First-principles data

With vdW-DF-cx, we obtain for ScAg2 [#139] a volume of the unit cell of 108.5 Å³ and a number of formula units Z of 2.
Calculations on Fe3MnPtNi7 [Pmmm] with r2SCAN yield a unit cell volume (Z = 1) of 139.9 Å³.
With r2SCAN, we obtain for TlGaThSe4 [#125] a cell volume V of 396.3 Å³, a number of formula units Z of 2 and a volume per atom of 28.31 Å³.
Calculations on CsAgH3 [#139] with PET-OMat-S (machine-learned potential) yield a volume of the conventional unit cell of 390.2 Å³, a number of formula units Z of 4 and a volume per atom of 19.51 Å³.
With HSE06, we obtain for CaTiIr2Ge [#119] a volume of the unit cell of 183.8 Å³, a number of formula units Z of 2 and a volume per atom of 18.38 Å³.
With r2SCAN, we obtain for NiTi2V2N3 [#11] a cell volume V of 801.6 Å³ and a number of formula units Z of 10.
Calculations on BaPb(BO3)2 [#148] with r²SCANh yield a volume of the unit cell (hexagonal axes, Z = 3) of 407.7 Å³.
With r2SCAN, we obtain for Ag3PO3 [#161] a unit cell volume (hexagonal axes) of 571.1 Å³, a number of formula units Z of 6 and a volume per atom of 13.60 Å³.
With r²SCAN+rVV10, we obtain for BaCrSi2O6 [I4/mmm] a cell volume (40 atoms) of 558.4 Å³.
With rigid-ion Morse (force field), we obtain for SnSiO4 [#9] (remark: doubtful: it relaxed to a cell whose proportions differ from the given one's by over 8%) a volume of the conventional unit cell of 395.4 Å³ and a number of atoms in the cell of 24.
With PET-MAD-S 1.6+D3(BJ) (machine-learned potential), we obtain for Ba2AgSb [#160] a unit cell volume (hexagonal axes) of 513.1 Å³ and a number of formula units Z of 3.
With rev-vdW-DF2, we obtain for NbPt2SSe5 [#156] a volume of the conventional unit cell of 191.1 Å³, a number of atoms in the cell of 9 and a volume per atom of 21.23 Å³.
With r2SCAN, we obtain for La7Fe4C9 [#12] a cell volume (40 atoms) of 682.8 Å³.
With r2SCAN, we obtain for InGaTe3 [#12] a volume of the unit cell (Z = 4) of 638.4 Å³ and a volume per atom of 31.92 Å³.
Calculations on AgBTe2 [#12] with PBEsol yield a unit cell volume of 378.1 Å³ and a number of formula units Z of 4.
Calculations on KHg4Bi2As [#123] with WC yield a unit cell volume of 234.1 Å³ and a number of formula units Z of 1.
Calculations on Mg2FeNi5B2 [P4/mbm] with r2SCAN yield a cell volume of 216.6 Å³, a number of formula units Z of 2 and a volume per atom of 10.83 Å³.
With PET-OMat-S (machine-learned potential), we obtain for CoAu4Cu5 [#156] a cell volume V of 146.1 Å³ and a number of formula units Z of 1.
With r2SCAN, we obtain for Ba2IrGa7 [#115] a cell volume of 217.8 Å³, a number of formula units Z of 1 and a volume per atom of 21.78 Å³.
With rVV10, we obtain for zinc dibromide [#142] a unit-cell volume of 2797 Å³, a number of formula units Z of 32 and a volume per atom of 29.14 Å³.
With r2SCAN, we obtain for Hf24FeGe15 [#44] a unit cell volume of 1498 Å³ and a number of atoms in the cell of 80.
Calculations on CoRu [#63] with PBEsol yield a unit-cell volume (Z = 4) of 93.43 Å³ and a volume per atom of 11.68 Å³.
Calculations on YRu2Ga2B [P4/mmm] with MS2 yield a unit cell volume (Z = 1) of 92.52 Å³ and a volume per atom of 15.42 Å³.
Calculations on Sr4Bi2PN [#38] with MACE-MPA-0 (machine-learned potential) yield a unit cell volume of 504.9 Å³ and a number of atoms in the cell of 16.